DFT results

Calculations on VMn2Al5 [I4/mmm] with r2SCAN meta-GGA yield a shear modulus of 95.4 GPa, a Young's modulus of 221 GPa, a Poisson ratio of 0.16, a density of 4.37 g/cm³, a hydrostatic bulk modulus of 109 GPa and a universal anisotropy index of 0.33.
With r2SCAN shifted to the HSE06 gap, we obtain for KSc(SO4)2 [C2/m] an onset of direct absorption at 1 per μm of 6.64 eV, a calculated onset above band gap of 0.16 eV, an onset of direct absorption at 10 per μm of 6.85 eV, a direct absorption at 589 nm of 0.00 per μm and an efficiency of an ideal solar cell 0.5 μm thick by direct absorption of 0.0 %.
Calculations on MoSn2 [P6_222] with r2SCAN meta-GGA yield a states at Fermi level with spin-orbit coupling of 0.40 per eV per atom.
Calculations on a hydrogen interstitial in β-SrCN2 with r2SCAN with HSE06 band edges yield a transition level above valence band (+1/-1) of 2.54 eV and a transition level below conduction band (+1/-1) of 1.84 eV.